First-principles data

According to r²SCAN, Ti4W2C3S3 in C2/c has an EFG tensor eigenvalue V_zz for W of 9.21 ×10²¹ V/m² and an EFG asymmetry parameter η at the W site of 0.04.
According to r2SCAN+rVV10, ZrTeS in C2/m has an EFG tensor eigenvalue V_zz for S of 1.05 ×10²¹ V/m², an EFG asymmetry parameter η at the S site of 0.17, an absolute value of the nuclear quadrupole coupling constant of sulfur of 1.75 MHz and a highest zero-field quadrupole resonance frequency of the S nuclei of 0.881 MHz.
At the r2SCAN+rVV10 level, C18H6Ca3O12 in R-3 shows an EFG tensor eigenvalue V_zz for H of 2.81 ×10²¹ V/m², an EFG asymmetry parameter η at the H site of 0.01, an absolute value of the nuclear quadrupole coupling constant of hydrogen of 0.194 MHz and a highest zero-field quadrupole resonance frequency of the H nuclei of 0.146 MHz.
At the r2SCAN+rVV10 level, CuSe6Br2 in P-1 shows an EFG tensor eigenvalue V_zz for Cu of -6.21 ×10²¹ V/m², an EFG asymmetry parameter η at the Cu site of 0.25, an absolute value of the nuclear quadrupole coupling constant of copper of 33.0 MHz, a highest zero-field quadrupole resonance frequency of the Cu nuclei of 16.7 MHz, an EFG tensor eigenvalue V_zz for Br of 24.2 ×10²¹ V/m² and an EFG asymmetry parameter η at the Br site of 0.14.